DFT results

trigonal ordered Mg0.2Zn0.8S [P3m1]
functional: r2SCAN+rVV10
unit cell volume (20 atoms): 399.4 Å³

B-type yttrium oxide
functional: SevenNet-0 (machine-learned potential)
unit cell volume (30 atoms): 424.2 Å³

tetragonal PbBeN2 [I-42d]
functional: DFT (PBEsol)
unit cell volume: 188.0 Å³
number of formula units Z: 4
volume per atom: 11.75 Å³

tetragonal AlGa2Fe3 [P4/mmm]
functional: BEEF-vdW
unit cell volume (Z = 1): 72.75 Å³

tetragonal InScB2N4 [P4/mmm]
functional: PET-MAD-S 1.6 (machine-learned potential)
unit cell volume: 77.52 Å³
number of formula units Z: 1

cubic GaTlCs2F6 [Fm-3m]
functional: HSE06 hybrid DFT
unit cell volume (Z = 4): 793.2 Å³

orthorhombic Mn3Co2O8 [Pmn21]
functional: HSE06 hybrid DFT
unit cell volume: 261.6 Å³
number of formula units Z: 2
volume per atom: 10.06 Å³

NiSnO3 [R-3]
functional: r2SCAN+U+rVV10
unit cell volume (hexagonal axes, Z = 6): 331.8 Å³
volume per atom: 11.06 Å³

trigonal Ti2S3Te [P3m1]
functional: DFT-LDA
unit cell volume: 117.7 Å³
number of formula units Z: 1

NaMnF4 [C2/m]
functional: r2SCAN+rVV10
unit cell volume: 151.6 Å³
number of formula units Z: 2

monoclinic SnAu3Ca3 [C2/m]
functional: r2SCAN meta-GGA
unit cell volume (Z = 4): 708.1 Å³
volume per atom: 25.29 Å³

orthorhombic SnGa2PdCa [Fmm2]
functional: mBEEF
unit cell volume: 423.3 Å³
number of atoms in the cell: 20

hexagonal titanium monosulfide [P-6m2]
functional: MACE-MPA-0 (machine-learned potential)
unit cell volume: 29.93 Å³
number of formula units Z: 1
volume per atom: 14.96 Å³

rhombohedral bismuth bromide [R-3c]
functional: r2SCAN meta-GGA
unit cell volume (hexagonal axes, 24 atoms): 829.7 Å³

trigonal Ga2Al2SrBaO8 [P-3]
functional: r2SCAN+SOC
unit cell volume: 196.7 Å³
number of formula units Z: 1
volume per atom: 14.05 Å³

trigonal Ti2YN3 [P-3m1]
functional: vdW-DF2
unit cell volume: 70.12 Å³
number of formula units Z: 1

trigonal Sn5MgN4 [P-3m1]
functional: r2SCAN+rVV10
unit cell volume (Z = 1): 160.5 Å³

orthorhombic Al2STe2 [Imm2]
functional: HSE06 hybrid DFT
unit cell volume (Z = 2): 297.0 Å³
volume per atom: 29.70 Å³

rhombohedral GaLi8Ge [R-3m]
functional: r2SCAN meta-GGA
unit cell volume (hexagonal axes, 30 atoms): 479.1 Å³
volume per atom: 15.97 Å³

tetragonal Cr5SiB2 [I4/mcm]
functional: r2SCAN meta-GGA
unit cell volume (Z = 4): 334.1 Å³
volume per atom: 10.44 Å³

hexagonal Zn2CuCsSe3 [P63/mmc]
functional: HSE06 hybrid DFT
unit cell volume (14 atoms): 356.4 Å³

HfNb3Zn4 [I4/mmm]
functional: vdW-DF-cx
unit cell volume: 253.8 Å³
number of atoms in the cell: 16
volume per atom: 15.86 Å³

SrSi4O9 [P-6c2]
functional: rigid-ion Morse (force field)
unit cell volume: 354.3 Å³
number of formula units Z: 2

tetragonal Fe2YC2 [I4/mmm]
functional: PET-OMat-S (machine-learned potential)
unit cell volume (10 atoms): 113.4 Å³

hexagonal AlScCO [P63mc]
functional: r2SCAN+rVV10
unit cell volume: 92.32 Å³
number of atoms in the cell: 8

VCoNiSi3 [R3m]
functional: DFT (PBEsol)
unit cell volume (hexagonal axes): 232.2 Å³
number of atoms in the cell: 18

Ta2PdS5 [Cmcm]
functional: r2SCAN+rVV10
unit cell volume (32 atoms): 660.2 Å³

orthorhombic ZnSiTe3 [C222]
functional: vdW-DF3-opt2
unit cell volume: 615.8 Å³
number of formula units Z: 4

NaMnW2O8 [P-1]
functional: r2SCAN meta-GGA
unit cell volume: 278.6 Å³
number of atoms in the cell: 24

zinc-blende CdS [F-43m]
functional: MACE-MPA-0 (machine-learned potential)
unit cell volume: 210.4 Å³
number of atoms in the cell: 8
volume per atom: 26.30 Å³

TiMo3Se8 [Imm2]
functional: GFN1-xTB (tight binding)
remark: doubtful: it relaxed to a cell whose proportions differ from the given one's by over 8%
unit cell volume: 481.8 Å³
number of atoms in the cell: 24
volume per atom: 20.07 Å³

CdZn4Te5 [R3m]
functional: Stillinger-Weber (force field)
unit cell volume (hexagonal axes, 30 atoms): 882.9 Å³
volume per atom: 29.43 Å³